Compound	Symmetry	Functional	Result
HgSbAs	P3m1, No. 156	r2SCAN+rVV10	volume of the conventional unit cell 77.07 Å³; number of atoms in the cell 3
CsRbNa2S2	P4mm, No. 99	DFT-r2SCAN	volume of the conventional unit cell 174.8 Å³; number of atoms in the cell 6
TiMoSi4	P2/c, No. 13	PET-OMat-S (machine-learned potential)	volume of the conventional unit cell (Z = 2) 165.8 Å³
chalcostibite copper antimony disulphide	-	PET-OMAD-S (machine-learned potential)	volume of the conventional unit cell (Z = 4) 320.4 Å³; volume per atom 20.02 Å³
ZrSnTe4	P2/m, No. 10	r2SCAN+D3(BJ)	volume of the conventional unit cell (Z = 1) 194.1 Å³
BiPb	R-3m	DFT (LDA)	volume of the conventional unit cell (hexagonal axes, Z = 3) 193.2 Å³
Be2Si5O12	C2, No. 5	DFT-r2SCAN	volume of the conventional unit cell (38 atoms) 433.6 Å³; volume per atom 11.41 Å³
TiSi4C5	P3m1, No. 156	GFN1-xTB (tight binding)	volume of the conventional unit cell 112.9 Å³; number of atoms in the cell 10
Sr2ZnP	Amm2, No. 38	r2SCAN+rVV10	volume of the conventional unit cell 218.9 Å³; number of formula units Z 2
HgZnSeTe	Cm	Stillinger-Weber (force field)	volume of the conventional unit cell 441.1 Å³; number of formula units Z 4
TiV2Mn3	P4/mmm, No. 123	DFT-PBEsol	volume of the conventional unit cell (6 atoms) 71.03 Å³; volume per atom 11.84 Å³
KCuPbN2	P-4m2, No. 115	PET-MAD-S 1.6 (machine-learned potential)	volume of the conventional unit cell 96.64 Å³; number of atoms in the cell 5